Measurements on FeB (Pnma) find a Sommerfeld coefficient of 10.33 mJ/(mol K²). When FeB (Cmcm) is calculated with PBEsol+DMFT, the electronic heat capacity coefficient γ is 29.00 mJ/(mol K²).
We ran r²SCAN on monoclinic IrY3Ge3 (C2/m) and found that its energy above hull is 12 meV/atom, its cohesive energy is 5.44 eV/atom, its states at Fermi level is 0.52 per eV per atom, its unenhanced Sommerfeld coefficient is 8.54 mJ/(mol K²), its density is 7.56 g/cm³ and its formation energy with spin-orbit coupling is -0.991 eV/atom.
When orthorhombic PdSrS2O (Cmcm) is calculated with PBEsol+DMFT, the electronic heat capacity coefficient γ is 8.440 mJ/(mol K²).
When FeNi2Ir (Pmmn) is calculated with r²SCAN, the energy above hull is 25 meV/atom, the cohesive energy is 5.37 eV/atom, the states at Fermi level is 0.38 per eV per atom, the unenhanced Sommerfeld coefficient is 3.60 mJ/(mol K²), the density is 12.69 g/cm³ and the formation energy with spin-orbit coupling is -0.102 eV/atom.
When monoclinic K2S2O5 (P21/m) is calculated with r²SCAN, the isochoric heat capacity (50 K) is 59.4 J/(mol K), the isochoric heat capacity (100 K) is 105.3 J/(mol K), the isochoric heat capacity (200 K) is 144.9 J/(mol K), the isochoric heat capacity (298 K) is 166.5 J/(mol K), the isochoric heat capacity (600 K) is 200.7 J/(mol K) and the isochoric heat capacity (1000 K) is 214.2 J/(mol K).
When orthorhombic Au3La2Sb (Pmm2) is calculated with r²SCAN, the energy above hull is 65 meV/atom, the cohesive energy is 4.41 eV/atom, the states at Fermi level is 0.45 per eV per atom, the unenhanced Sommerfeld coefficient is 6.36 mJ/(mol K²), the density is 10.64 g/cm³ and the formation energy with spin-orbit coupling is -0.980 eV/atom.
We ran r2SCAN+U on tetragonal FeCo2F6 (P42/mnm) and found that its isochoric heat capacity (50 K) is 32.4 J/(mol K), its isochoric heat capacity (100 K) is 91.8 J/(mol K), its isochoric heat capacity (200 K) is 163.8 J/(mol K), its isochoric heat capacity (298 K) is 192.6 J/(mol K), its isochoric heat capacity (600 K) is 215.1 J/(mol K) and its isochoric heat capacity (1000 K) is 221.4 J/(mol K).
We ran r²SCAN on rhombohedral GaAg2Ca4 (R-3m) and found that its energy above hull is 55 meV/atom, its cohesive energy is 2.71 eV/atom, its states at Fermi level is 0.58 per eV per atom, its unenhanced Sommerfeld coefficient is 9.52 mJ/(mol K²) and its density is 3.77 g/cm³.
We ran r²SCAN on tetragonal Co2EuAs2 (I4/mmm) and found that its energy above hull is 0.0 meV/atom, its cohesive energy is 4.13 eV/atom, its states at Fermi level is 0.52 per eV per atom, its unenhanced Sommerfeld coefficient is 6.10 mJ/(mol K²) and its density is 8.29 g/cm³.
We ran PBEsol+DMFT on tetragonal SnRhIrLaP (100) (P4/nmm) (4.1 Å film) and found that its electronic heat capacity coefficient γ is 7.710 mJ/(mol K²).
We ran r²SCAN on InGaSiF6 (P3m1) and found that its vibrational entropy (50 K) is 68.4 J/(mol K), its vibrational entropy (100 K) is 131.4 J/(mol K), its vibrational entropy (200 K) is 221.4 J/(mol K), its vibrational entropy (298 K) is 288.9 J/(mol K), its vibrational entropy (600 K) is 428.4 J/(mol K) and its vibrational entropy (1000 K) is 538.2 J/(mol K).
We ran r²SCAN on orthorhombic PdMg2Sr (Cmcm) and found that its vibrational entropy (50 K) is 20.0 J/(mol K), its vibrational entropy (100 K) is 58.0 J/(mol K), its vibrational entropy (200 K) is 114.4 J/(mol K), its vibrational entropy (298 K) is 151.6 J/(mol K), its vibrational entropy (600 K) is 219.6 J/(mol K) and its vibrational entropy (1000 K) is 270.4 J/(mol K).